Q: What does GGA-PBEsol give for Fe2IrZn in Cmmm, #65 (up-up-down spin configuration)?
A: The mean distance to the closest neighbouring atom is 2.565 Å.

Q: What does r²SCAN give for rutile SnO2 in P42/mnm, #136 ([001], [110] shear strain component = +1.5%)?
A: The mean distance to the closest neighbouring atom is 2.061 Å, the shortest O–X distance (X in the first shell) is 2.061 Å and the longest center-to-vertex distance in the O coordination polyhedron is 2.078 Å.

Q: What does r²SCAN give for the (010) Y5HfP6 surface in C2/m, #12 (film thickness 17.6 Å)?
A: The mean distance to the closest neighbouring atom is 2.719 Å, the slab thickness between the outermost nuclei is 15.77 Å and the shortest interatomic distance is 2.638 Å.

Task: estimate the GGA-PBEsol result for a (100) film of Y4Al2O (about 11 Å thick (on the ordered crystal's own axes), with In for the outermost Y).
Answer: mean distance to the closest neighbouring atom 2.559 Å, height difference Δz between the highest and lowest atoms 10.08 Å and shortest interatomic distance between a substituted site and the remainder of the film 2.355 Å

Q: What does r²SCAN give for InB4NAs4 in R3m, #160 ((10-10) biaxial strain, ε_∥ = +2.4%, ε_⊥ = 0)?
A: The mean distance to the closest neighbouring atom is 1.996 Å, the shortest B–X distance (X in the first shell) is 1.554 Å and the longest center-to-vertex distance in the B coordination polyhedron is 2.124 Å.

Q: What does r²SCAN give for rock-salt CaO ((110) biaxial strain, ε_∥ = +2%, ε_⊥ = 0)?
A: The mean distance to the closest neighbouring atom is 2.429 Å, the shortest O–X distance (X in the first shell) is 2.429 Å and the longest center-to-vertex distance in the O coordination polyhedron is 2.453 Å.

Q: What does r²SCAN give for Ba2Ni4Zn3Ga in P-4m2, #115 (constrained to the Ba2Au4Zn3Ga lattice)?
A: The mean distance to the closest neighbouring atom is 2.554 Å and the first-shell ⟨d⟩ at the Ni site is 2.504 Å.

Task: estimate the GGA-PBEsol result for CaMnO2 in P4/mmm (spins 90° spiral).
Answer: mean distance to the closest neighbouring atom 2.048 Å